The (110) surface of CuMnFeS4 [P4122] (ending in Cu over Mn2Fe2S8) was studied in r²SCAN, where its vacuum work function equals 5.74 eV. Cs2Mo3As3(11-20) surface [P-6m2, No. 187] (2 As termination above Cs) was studied in r2SCAN+rVV10, where its vacuum work function equals 3.13 eV. Within HSE12s, a (0001)-oriented slab of Sc6Sn2O (roughly 10 angstroms thick, using the ordered phase's crystallographic axes, outermost scandium atoms replaced by gallium) is found to have a vacuum work function of 3.88 eV. Within HSEsol, the (110) surface of MgIr4 [I4/m] (12.9 Å film) is found to have a vacuum work function of 5.24 eV. Within r²SCAN, GdTl(101) surface [P4/mmm, No. 123] (GdTl termination above GdTl) is found to have a vacuum work function of 3.64 eV. YPd5As(101) surface [P4/mmm, No. 123] (Pd termination above Pd and YAs) was studied in r²SCAN, where its vacuum work function equals 4.16 eV. The (0001) surface of Ga2As2Te5 [P-3m1] was studied in rev-vdW-DF2, where its vacuum work function equals 4.77 eV. The (101) surface of MgPd6Sn [P4/mmm] was studied in r²SCAN, where its vacuum work function equals 4.49 eV.